Simulation summary

| Compound | Symmetry | Functional | Remark | Result |
|---|---|---|---|---|
| hexagonal SmIn2Ga3O9 | P63cm | HSE | 4f levels left out | calculated min. direct gap 3.63 eV; calculated Eg^SOC 3.60 eV |
| cubic Fr2ZnFe(CN)6 | Fm-3m | r²SCAN | - | hull distance 0.0 meV per atom; mass density 4.31 g cm⁻³; formation energy with SOC -0.210 eV per atom |
| trigonal TlPu2O6 | P-31m | r²SCAN | - | valence-band effective DOS at 300 K 5.5e+20 cm^-3; separation of the two highest valence bands in the VBM spin channel 0.11 eV; magnitude of the VBM offset between spin channels 1.54 eV |
| orthorhombic NaCuHfSe2S | Cmcm | r²SCAN | - | me*[100] 0.21 m0; me* along b 1.8 m0; conduction-band effective mass along c 2.1 m0 |